Computed values

Formula; Space group; Case; Theory; Result
C7H4FO5PZn2; P21/c; -; r2SCAN+rVV10; "energy above the convex hull 172 meV atom⁻¹; cohesive energy E_c 5.20 eV per atom; mass density 2.59 g/cm^3"
Be3N2; P63/mmc; +1.2% biaxial strain in the (0001) plane; HSE06+BSE; "binding energy E_b of the lowest-energy direct exciton 0.324 eV; spectral position of the lowest-energy bright exciton 5.682 eV; refractive index at 589 nm including excitonic effects 2.224"
Ba2PbWO6; C2/m; -; r2SCAN; energy offset between the first and second valence bands 1.18 eV
Ge; -; defect pair of a substitutional Ga impurity and a substitutional P impurity (Ga_Ge–P_Ge); HSE06; binding energy ((Ga_Ge–P_Ge) (q = 0) formed from Ga_Ge (q = -1) + P_Ge (q = +1), positive = bound) 0.57 eV
SrCd2Sb2; P-3m1; on the lattice of SrCd2As2; MACE-MPA-0 (machine-learned potential); "C44 15.03 GPa; Voigt-Reuss-Hill Poisson ratio ν_VRH 0.391; longitudinal wave velocity of the polycrystalline aggregate 3.826 km s⁻¹; transverse sound velocity v_t of the polycrystalline aggregate 1.621 km s⁻¹; Debye characteristic temperature from elastic data 183.1 K"
CsPbBiCl6; P312; -; r2SCAN+rVV10; energy offset between the first and second valence bands 0.14 eV
Pt2Ag8Au; C2/m; -; r2SCAN; "Pt 5d PDOS per atom integrated over occupied states 9.3; normalized first moment of the occupied Pt 5d projected density of states about E_F -2.38 eV; Ag 4d PDOS per atom integrated over occupied states 9.9; normalized first moment of the occupied Ag 4d projected density of states about E_F -4.63 eV; Au 5d PDOS per atom integrated over occupied states 9.8; normalized first moment of the occupied Au 5d projected density of states about E_F -4.34 eV"
TiSi2(010) (Cmcm)/cubic InAs(110); -; -; r2SCAN+rVV10; "minimum distance across the interface d_min 2.49 Å; interfacial dipole energy -0.876 eV"
Y2RuGe2; P4/mbm; -; r2SCAN; mass density 7.08 g/cm^3
ordered Mg0.5Hg0.25Zn0.25S; I-42m; -; r2SCAN shifted to the HSE06 gap; "direct absorption onset at α = 1 μm⁻¹ 2.82 eV; calculated offset of the absorption onset above the band gap 0.03 eV; direct absorption onset at α = 10 μm⁻¹ 3.75 eV; direct absorption coefficient at 589 nm 0.00 per μm; ideal PCE at 0.5 μm absorber thickness (direct transitions only) 6.7 %"
KHgSbS3; C2/c; -; r2SCAN+rVV10; "elastic stiffness constant C44 10.6 GPa; elastic stiffness constant C55 12.7 GPa; elastic stiffness constant C66 18.0 GPa; elastic stiffness constant C15 0.1 GPa; elastic stiffness constant C25 -0.1 GPa; elastic stiffness constant C35 -0.9 GPa"
TlNpPuO6; C2/m; -; r2SCAN+U; "Np–O nearest-neighbor distance 1.90 Å; Pu–O nearest-neighbor distance 2.05 Å; Tl–O nearest-neighbor distance 2.54 Å"
Lu2CoGa8; P4/mmm; -; PBEsol; cell volume per atom 17 Å³ per atom
Fe3Pd3Pt2; Cmmm; -; r2SCAN; electronic DOS at the Fermi energy 0.53 per eV per atom
IrCu3; C2/m; -; vdW-DF-C09; "mean density of states in a window of roughly ±0.2 eV centred on E_F 0.663 states/eV per atom; Fermi velocity averaged over the Fermi surface 4.002 10⁵ m/s"
K2LaSmS4; P2/m; -; r2SCAN+rVV10; heat of formation -2.2 eV per atom